PBEsol+DMFT gives Ag2Au6Mn in C2/m, #12 a maximum dynamically screened moment of a d shell in the paramagnetic state of 3.872 μ_B and a largest equal-time local magnetic moment of any d shell of 3.956 μ_B.
PBEsol+DMFT gives D022 VPd3 in I4/mmm a maximum dynamically screened moment of a d shell in the paramagnetic state of 1.051 μ_B, a largest equal-time local magnetic moment of any d shell of 2.207 μ_B and a m*/m_band of 1.819.
PBEsol+DMFT predicts that CuCoNiO4 in Imma has a maximum dynamically screened moment of a d shell in the paramagnetic state of 1.008 μ_B and a largest equal-time local magnetic moment of any d shell of 1.492 μ_B.
PBEsol+DMFT predicts that KMnBr6 in R-3 has a maximum dynamically screened moment of a d shell in the paramagnetic state of 3.341 μ_B and a largest equal-time local magnetic moment of any d shell of 3.559 μ_B.
PBEsol+DMFT gives NiFe8Y2La in R3m, #160 a maximum dynamically screened moment of a d shell in the paramagnetic state of 1.941 μ_B, a largest equal-time local magnetic moment of any d shell of 2.428 μ_B and a m*/m_band of 3.622.
PBEsol+DMFT predicts that HfNbCSn in P-3m1, #164 has a maximum dynamically screened moment of a d shell in the paramagnetic state of 0.000 μ_B, a largest equal-time local magnetic moment of any d shell of 1.699 μ_B and a m*/m_band of 1.042.
PBEsol+DMFT gives 1T-niobium(IV) selenide (-2.4% strain applied along the [1-100] axis) a maximum dynamically screened moment of a d shell in the paramagnetic state of 0.153 μ_B, a largest equal-time local magnetic moment of any d shell of 1.705 μ_B and a m*/m_band of 1.113.
PBEsol+DMFT predicts that chromium(III) phosphide in Cmcm, #63 has a maximum dynamically screened moment of a d shell in the paramagnetic state of 0.345 μ_B, a largest equal-time local magnetic moment of any d shell of 1.909 μ_B and a m*/m_band of 1.337.
PBEsol+DMFT gives CrCdInBr6 in P312, #149 a maximum dynamically screened moment of a d shell in the paramagnetic state of 3.176 μ_B and a largest equal-time local magnetic moment of any d shell of 3.350 μ_B.
PBEsol+DMFT predicts that PbFeF6 in R-3, #148 has a maximum dynamically screened moment of a d shell in the paramagnetic state of 4.440 μ_B and a largest equal-time local magnetic moment of any d shell of 4.508 μ_B.
PBEsol+DMFT gives NbIr7 in Fm-3m (on the lattice of ZrIr7) a maximum dynamically screened moment of a d shell in the paramagnetic state of 0.058 μ_B, a largest equal-time local magnetic moment of any d shell of 1.704 μ_B and a m*/m_band of 1.011.
PBEsol+DMFT predicts that Rh6Ru2Cr in C2/m, #12 (+1.2% (001) biaxial strain) has a maximum dynamically screened moment of a d shell in the paramagnetic state of 0.500 μ_B, a largest equal-time local magnetic moment of any d shell of 2.181 μ_B and a m*/m_band of 1.256.